Calculated properties

Calculations on Al1 Fe1 K1 Mg2 O12 Si3 [P1, no. 1] (start: r²SCAN) with spin-polarised G0W0@r2SCAN (with PBEsol+U's spin-orbit coupling added) yield a band gap by G0W0 from r2SCAN with spin-orbit coupling of 4.06 eV, a splitting of the conduction edge between the spins by G0W0 from r2SCAN with spin-orbit coupling of 0.17 eV and a margin from the conduction edge up to the lowest empty d level by G0W0 from r2SCAN with spin-orbit coupling of 0.00 eV.